Simulation summary

monoclinic Sn3Si5GeC3 (space group Cm) | DFT-r2SCAN | shortest distance from C to its first shell of neighbours: 1.894 Å | longest distance from C to its first shell of neighbours: 2.251 Å